First-principles data

- LaYPd4Sn2 in P-6m2: r²SCAN TCR at 300 K 0.34 % per K, electrical resistivity at 77 K 4.8 micro-ohm cm, 300 K resistivity of a 8 nm line along the most conductive of the three axes 28 micro-ohm cm, current-weighted electron mean free path at 300 K 6.3 nm, Drude lifetime τ_D at T = 300 K 9.3 fs, electronic thermal conductivity from the Wiedemann–Franz law at 300 K 32 W m-1 K-1
- rhombohedral InRh4Sc3 in R-3m: r²SCAN TCR at 300 K 0.37 % per K, electrical resistivity at 77 K 2.7 micro-ohm cm, 300 K resistivity of a 8 nm line along the most conductive of the three axes 77 micro-ohm cm, current-weighted electron mean free path at 300 K 25 nm, Drude lifetime τ_D at T = 300 K 61 fs, electronic thermal conductivity from the Wiedemann–Franz law at 300 K 40 W m-1 K-1
- rhombohedral Ni3Se2 in R32: r²SCAN TCR at 300 K 0.37 % per K, electrical resistivity at 77 K 2.2 micro-ohm cm, 300 K resistivity of a 8 nm line along the most conductive of the three axes 35 micro-ohm cm, current-weighted electron mean free path at 300 K 12 nm, Drude lifetime τ_D at T = 300 K 27 fs, electronic thermal conductivity from the Wiedemann–Franz law at 300 K 44 W m-1 K-1
- orthorhombic ErGa4Ni in Cmcm: r²SCAN TCR at 300 K 0.35 % per K, electrical resistivity at 77 K 4.0 micro-ohm cm, 300 K resistivity of a 8 nm line along the most conductive of the three axes 29 micro-ohm cm, current-weighted electron mean free path at 300 K 7.9 nm, Drude lifetime τ_D at T = 300 K 9.5 fs, electronic thermal conductivity from the Wiedemann–Franz law at 300 K 34 W m-1 K-1
- Ta2Ge in I4/mcm: r²SCAN TCR at 300 K 0.35 % per K, electrical resistivity at 77 K 11 micro-ohm cm, 300 K resistivity of a 8 nm line along the most conductive of the three axes 52 micro-ohm cm, current-weighted electron mean free path at 300 K 3.0 nm, Drude lifetime τ_D at T = 300 K 6.1 fs, electronic thermal conductivity from the Wiedemann–Franz law at 300 K 13 W m-1 K-1
- trigonal ordered Zr0.25Ti0.75Sb0.5P0.5 in P3m1: r²SCAN TCR at 300 K 0.39 % per K, electrical resistivity at 77 K 3.8 micro-ohm cm, 300 K resistivity of a 8 nm line along the most conductive of the three axes 68 micro-ohm cm, current-weighted electron mean free path at 300 K 11 nm, Drude lifetime τ_D at T = 300 K 28 fs, electronic thermal conductivity from the Wiedemann–Franz law at 300 K 20 W m-1 K-1
- hexagonal CuMg3RhY3Zn in P-6: r²SCAN TCR at 300 K 0.35 % per K, electrical resistivity at 77 K 8.4 micro-ohm cm, 300 K resistivity of a 8 nm line along the most conductive of the three axes 33 micro-ohm cm, current-weighted electron mean free path at 300 K 3.9 nm, Drude lifetime τ_D at T = 300 K 8.3 fs, electronic thermal conductivity from the Wiedemann–Franz law at 300 K 16 W m-1 K-1
- tetragonal IrNb in P4/mmm: PBEsol with spin–orbit coupling TCR at 300 K 0.35 % per K, electrical resistivity at 77 K 3.1 micro-ohm cm, 300 K resistivity of a 8 nm line along the most conductive of the three axes 22 micro-ohm cm, current-weighted electron mean free path at 300 K 4.5 nm, Drude lifetime τ_D at T = 300 K 5.0 fs, electronic thermal conductivity from the Wiedemann–Franz law at 300 K 43 W m-1 K-1